Simulation summary

Compound, Symmetry, Functional, Result
Mg2Zn4SeTe5, P3m1, DFT (PBEsol), unit-cell volume (Z = 1) 342.5 Å³; volume per atom 28.54 Å³
rhombohedral Li3SSe3Ta, R3m, DFT (PBEsol), unit-cell volume (hexagonal axes) 700.5 Å³; number of formula units Z 3; volume per atom 29.19 Å³